First-principles data

When CaCd3 [No. 221] is calculated with GGA-PBE, the average volume per atom is 25.5 Å^3/atom.